[r2SCAN] Nb5Ru (P4/mmm): cell volume V = 102.9 Å³, number of formula units Z = 1
[HSE06] lithium hexafluorohafnate (P-31m): cell volume V (9 atoms) = 100.1 Å³
[PBEsol] CO2 (C2): cell volume V = 220.0 Å³, number of atoms in the cell = 24
[r2SCAN] V4GaSnC2 (P-6m2): cell volume V = 100.4 Å³, number of formula units Z = 1